Computed values

DFT (PBEsol) run on AuAl in P63/mmc finished: volume of the unit cell = 72.52 Å³, number of formula units Z = 2
DFT (PBEsol) run on ZrZn₇ intermetallic in Fm3̄m finished: cell volume V (32 atoms) = 499.4 Å³